Simulation summary

K<sub>2</sub>Cd<sub>6</sub>Te<sub>7</sub> [P4<sub>2</sub>nm]
functional: r²SCAN+rVV10
conventional cell volume: 1078 Å³
number of atoms in the cell: 30

CuTi<sub>4</sub>Se<sub>8</sub> [P-3m1]
functional: DFT (PBEsol)
conventional cell volume: 255.3 Å³
number of atoms in the cell: 13